Computed values

1. simple cubic BaBiO₃: G₀W₀@r2SCAN Fermi-level band narrowing in r2SCAN-based single-shot GW -6 %, r2SCAN+G0W0 occupied QP bandwidth 14.49 eV, G0W0 quasiparticle weight at the Fermi level (r2SCAN starting point) 0.68
2. KBaNb₂O₅F (space group P4/mmm, no. 123): G₀W₀@r2SCAN Fermi-level band narrowing in r2SCAN-based single-shot GW 7 %, r2SCAN+G0W0 occupied QP bandwidth 0.95 eV, G0W0 quasiparticle weight at the Fermi level (r2SCAN starting point) 0.61
3. Cs3KHg2F9 (space group P-3m1): G₀W₀@r2SCAN Fermi-level band narrowing in r2SCAN-based single-shot GW -11 %, r2SCAN+G0W0 occupied QP bandwidth 7.72 eV, G0W0 quasiparticle weight at the Fermi level (r2SCAN starting point) 0.454